B2 Ge1 O6 Ra1 (space group R3̄) | DFT (r2SCAN) | unit-cell volume (hexagonal axes) 365.1 Å³ | number of formula units Z 3
Nb1 O4 Ti1 (space group I4̄m2) | DFT-PBEsol | unit-cell volume (Z = 2) 145.7 Å³ | volume per atom 12.14 Å³
Bi2 O4 Pd1 (space group P4/ncc) | DFT (r2SCAN) | unit-cell volume 445.8 Å³ | number of formula units Z 4
Cd1 Hg1 Te4 Zn2 (space group I4̄) | DFT-PBEsol | unit-cell volume 495.3 Å³ | number of formula units Z 2
hcp zirconium | DFT-PBE | unit-cell volume 46.77 Å³ | number of atoms in the cell 2
Co1 Fe1 Pd2 (space group Pmm2) | PET-OMat-S (machine-learned potential) | unit-cell volume 54.49 Å³ | number of atoms in the cell 4
Mg4 Te5 Zn1 (space group I4̄m2) | DFT-PBEsol | unit-cell volume 645.4 Å³ | number of formula units Z 2
Br3 Mg1 P1 Zn2 (space group Pm) | optPBE-vdW | unit-cell volume 196.5 Å³ | number of atoms in the cell 7
Br1 K3 O1 (space group P4/mbm) | hybrid DFT (HSE06) | unit-cell volume (10 atoms) 284.3 Å³
Al1 Ca4 Cd1 Pt4 (space group Pmmm) | PET-OMat-S (machine-learned potential) | unit-cell volume (10 atoms) 223.1 Å³
rock-salt TiC (space group Fm-3m) | GFN1-xTB (tight binding) | unit-cell volume 78.38 Å³ | number of atoms in the cell 8 | volume per atom 9.797 Å³
Sn3GeO8 (space group R-3) | rigid-ion Morse (force field) | unit-cell volume (hexagonal axes) 379.2 Å³ | number of atoms in the cell 36
CaPbTi2O6 (space group P4mm) | optB88-vdW | unit-cell volume 123.6 Å³ | number of atoms in the cell 10 | volume per atom 12.36 Å³
KBiTi2O6 (space group R3) | DFT (r2SCAN) | unit-cell volume (hexagonal axes) 371.4 Å³ | number of formula units Z 3
Ag1 K2 S4 Ta1 (space group Fddd) | PET-MAD-S 1.6 (machine-learned potential) | unit-cell volume (Z = 8) 1786 Å³
S4 Se1 Zn5 (space group R3m) | DFT-PBE | unit-cell volume (hexagonal axes) 625.4 Å³ | number of atoms in the cell 30
Al1 Cu3 In2 O6 (space group C2/m) | MACE-MPA-0 (machine-learned potential) | unit-cell volume (Z = 2) 310.8 Å³ | volume per atom 12.95 Å³
B2 Ce1 Fe1 (space group Pnma) | DFT (r2SCAN) | unit-cell volume (16 atoms) 185.6 Å³
Br4 C2 Ce4 I1 (space group C2/m) | r2SCAN+rVV10 | unit-cell volume 621.5 Å³ | number of atoms in the cell 22
K7LiSi8 (space group Pa-3) | DFT (r2SCAN) | unit-cell volume 1948 Å³ | number of formula units Z 4 | volume per atom 30.44 Å³
Mg6 O5 Se1 (space group P31m) | PET-OMAD-S+D3(BJ) (machine-learned potential) | unit-cell volume 159.6 Å³ | number of formula units Z 1
Au4 Ba1 Sr5 (space group C2/m) | DFT (r2SCAN) | unit-cell volume (20 atoms) 685.8 Å³
Ba1 Cd1 O2 (space group P3₂21) | DFT (r2SCAN) | unit-cell volume 235.2 Å³ | number of atoms in the cell 12
Pb5 Se1 Sn1 Te5 (space group Cm) | PET-OMAD-S (machine-learned potential) | unit-cell volume (Z = 2) 772.2 Å³
Ga2AlPAs2 (space group Cm) | DFT (LDA) | unit-cell volume (Z = 2) 256.7 Å³
KIrAs (space group P4/nmm) | r2SCAN+rVV10 | unit-cell volume (6 atoms) 167.3 Å³
AcLuTe3 (space group Cmcm) | r2SCAN+D3(BJ)-ATM | unit-cell volume 681.7 Å³ | number of formula units Z 4
beta-Nb2C (space group P-31m) | SevenNet-0 (machine-learned potential) | unit-cell volume 128.9 Å³ | number of atoms in the cell 9
rock-salt silver monobromide | DFT (LDA) | unit-cell volume (8 atoms) 177.9 Å³
ZnHg3Se4 (space group Cm) | DFT-PBEsol | unit-cell volume 433.4 Å³ | number of formula units Z 2
Cd1 Pt1 Sm4 (space group F4̄3m) | DFT (r2SCAN) | unit-cell volume (Z = 16) 2702 Å³
Cd2Zn3STe4 (space group R3m) | hybrid DFT (HSE06) | unit-cell volume (hexagonal axes) 886.5 Å³ | number of formula units Z 3